First-principles data

At the r2SCAN meta-GGA level, Li₂O₂ in P6̄2m, No. 189 (remark: signs depend on the cell's orientation) shows a Pockels coefficient (r11) of 0.50 pm/V. According to r²SCAN+U shifted to the HSE06 gap, Na3Ce2(CO3)4F in P63/mmc has a refractive index at 589 nm (across c) of 1.69 and a refractive index at 589 nm (along c) of 1.54. In experiments on Na3Ce2(CO3)4F (P63/mmc), the refractive index is 1.728 (single crystal, at 589 nm, in the basal plane) and the refractive index is 1.542 (single crystal, at 589 nm, along c). According to r²SCAN with HSE06 band edges, an oxygen vacancy defect in α-BaSn(PO₄)₂ (4i, frac. coords. 0.31 0 0.88, growth conditions minimizing the defect's E_form) (remark: further charges may be stable) has a formation energy with Fermi level at valence band top (charge +1) of -1.05 eV and a formation energy with Fermi level at valence band top (charge 0) of 1.46 eV. At the GGA-PBEsol level, Hf₄AuSnN₂ in P6̄m2, No. 187 shows an elastic constant C33 of 299.7 GPa, an elastic constant C44 of 100.2 GPa, a Poisson's ratio (Hill average) of 0.286, a longitudinal speed of sound in a polycrystal of 4.632 km/s, a transverse speed of sound in a polycrystal of 2.536 km/s and an elastic Debye temperature of 334.8 K. According to r2SCAN meta-GGA, MoFe₆Al₅ in Immm, No. 71 has an elastic constant (C44) of 105 GPa, an elastic constant (C55) of 23.2 GPa and an elastic constant (C66) of 105 GPa. According to HSE06 hybrid DFT, a lithium substitutional on zinc in ordered ZnSiAs₁.₅P₀.₅ in C2, No. 5 has a transition level above valence band (0/-1) of 0.03 eV and a transition level below conduction band (0/-1) of 1.76 eV. According to r²SCAN+rVV10, Si₂O₃(SO₃) in C2/m, No. 12 has a density of 2.55 g/cm³ and a cohesive energy of 5.65 eV/atom. At the GGA-PBEsol level, a neutral phosphorus vacancy defect in Ti₅P₃ in P6₃/mcm, No. 193 (32-atom host supercell, P-rich regime) shows a defect formation energy of 4.31 eV. According to r²SCAN with HSE06's shift, a-Ag₂₁Ge₄₄Te₃₅ (remark: a learned potential made the glass) has a refractive index at 1550 nm of 5.129. At the r2SCAN meta-GGA level, CaAgAl2 in R-3m shows a colour CIELAB (L*) of 82, a colour CIELAB (a*) of 1, a colour CIELAB (b*) of 3 and a colour CIELAB (C*) of 3. At the DD-RSH-CAM level, As on Se's site in zinc-blende MgSe in F-43m (remark: further charges may be stable) shows a transition level above valence band (+3/+1) of 0.86 eV, a transition level below conduction band (+3/+1) of 3.76 eV, a transition level above valence band (+1/0) of 1.46 eV, a transition level below conduction band (+1/0) of 3.16 eV, a transition level above valence band (0/-1) of 2.29 eV and a transition level below conduction band (0/-1) of 2.33 eV. According to r2SCAN meta-GGA, SrPd2Al8 in C2/m has a volume of 18.1 Å³ per atom.